First-principles data

crystal & space group & case & functional & remark & result \\
\hline
AlCuIrMg3Y3 & No. 174 & - & DFT-r2SCAN & - & 4d-projected electron count per Y site in the occupied bands 2.3; band center ε_4d − EF of occupied Y states -1.90 eV; 5d-projected electron count per Ir site in the occupied bands 8.2; band center ε_5d − EF of occupied Ir states -2.54 eV; 3d-projected electron count per Cu site in the occupied bands 9.8; band center ε_3d − EF of occupied Cu states -3.11 eV \\
L12 Co3Ta & - & (001) plane strained biaxially by +1.5% & PET-MAD-S 1.6 (machine-learned potential) & - & E_strained − E_unstrained 6.293 meV atom⁻¹; mean in-plane stress (negative in compression) 5.708 GPa \\
Co6Ni8Pt & R-3 & - & DFT-r2SCAN & - & ρλ figure of merit along the worst transport axis 12.6 ×10⁻¹⁶ Ω m²; current spin polarisation P 46 % \\
Ir3InB2 & Pmma & - & DFT-r2SCAN & - & bandgap calculated with spin–orbit coupling (SOC) 0.00 eV \\
bismuth zinc zirconium oxide Bi2ZnZrO6 & No. 146 & zirconium-on-zinc antisite defect (Zr(Zn)) & DFT-HSE06 & further charges may be stable & transition level ε(0/2+) measured from the VBM 3.15 eV; transition level ε(0/2+) measured down from the CBM 1.10 eV \\
ZnSiSb2 & I-42d & - & DFT-r2SCAN & - & heat of formation -0.03 eV/atom \\
CaGeO3 wollastonite & No. 2 & small electron polaron & DFT-r2SCAN & - & trapping energy 0.41 eV; trap level below the conduction band edge 2.77 eV; lattice distortion energy 2.36 eV \\
AlF6H6KO2 & No. 205 & - & DFT-HSE06 & - & computed direct gap Eg^dir 9.37 eV; bandgap calculated with spin–orbit coupling (SOC) 9.33 eV \\
As3In4N & No. 156 & - & DFT-r2SCAN & - & cell length a 4.127 Å; cell parameter along the c axis 13.58 Å; mass per unit volume 5.787 g/cm3; average nearest-neighbor distance 2.460 Å; shortest N–neighbor distance in the first coordination shell 2.163 Å; longest N bond length in the first coordination shell 2.432 Å \\
Mg5Pd6As & Cmmm & - & DFT-r2SCAN & - & optical dielectric constant (real part, 633 nm) -8.0; imaginary part of the relative permittivity at 633 nm 11 \\
francium potassium cadmium fluoride Fr2KCdF6 & No. 87 & bromine substitutional on fluorine (Br(F)) (site 1 of 2), substitution level 1/18 & DFT-r2SCAN & - & substitutional energy 2.34 eV \\
BaInGa intermetallic & No. 187 & - & DFT-r2SCAN & - & interband ε2 at 0.5 eV 21; interband ε2 at 0.75 eV 19; interband ε2 at 1 eV 16; interband ε2 at 1.25 eV 29; interband ε2 at 1.5 eV 18; interband ε2 at 2 eV 6.0 \\